| crystal | case | experimental value | method | coherence fraction κC/κL at 300 K (MLIP, BTE) [%] | proportion of heat-carrying phonon scattering due to 4-phonon interactions at 300 K (Peierls-Boltzmann equation, machine-learning force field) [%] | MFP below which phonons contribute 50% of κ_lat at 300 K (ML potential, BTE) [nm] | a-axis lattice thermal conductivity at 300 K (BTE, machine-learned potential) [W/mK] | MLIP-BTE κl ∥ b at 300 K [W/mK] | c-axis lattice thermal conductivity at 300 K from the Boltzmann transport equation with a machine-learned potential [W/mK] |
|---|---|---|---|---|---|---|---|---|---|
| stannite-type CZGeSe | temperature: 300 | Cu2ZnGeSe4 (phase not stated): thermal conductivity 3.21 W/(m K) (300 K) | Boltzmann equation in PET-MAD, on a structure that the potential relaxed and DFT didn't | 2.04 | 13.6 | 138.2 | 6.38 | 6.38 | 5.79 |